DFT results

Y2Th4SnSe12 (P-31m) | r2SCAN+rVV10 | net moment: 0.00 μB per atom